Computed values

ScAl7 (Fm-3m) by r²SCAN => states at the Fermi level 0.44 per eV per atom
La2Au4SnBi (P-3m1) by r²SCAN => states at the Fermi level 0.38 per eV per atom
LaAgGa6 (P4/mmm) by r²SCAN => states at the Fermi level 0.21 per eV per atom
Hf5TaRu6 (Immm) by r²SCAN => states at the Fermi level 0.35 per eV per atom
HfZr2Sn4Sb2 (C2) by r²SCAN => states at the Fermi level 0.33 per eV per atom
TiPd6In5 (Cmmm) by r²SCAN => states at the Fermi level 0.40 per eV per atom
Y6AsTe5 (C2/m) by r²SCAN+rVV10 => states at the Fermi level 0.46 per eV per atom
Y4NCl6 (Pbam) by r²SCAN+rVV10 => states at the Fermi level 0.25 per eV per atom
BaRh (R-3m) by r²SCAN+rVV10 => states at the Fermi level 1.09 per eV per atom
Y2Co2Ga (Immm) by r²SCAN => states at the Fermi level 0.35 per eV per atom
LaNiZnN (P4/nmm) by r²SCAN => states at the Fermi level 0.20 per eV per atom
Nd3Tl5 (Cmcm) by r²SCAN => states at the Fermi level 0.52 per eV per atom